Task: estimate the DFT (r2SCAN) result for CsBiO<sub>2</sub> in P4mm.
Answer: unit cell volume (Z = 1) 94.08 Å³